When Ga2SbP (I-42d) is calculated with r2SCAN+rVV10, the unit cell volume is 381.6 Å³ and the number of formula units Z is 4.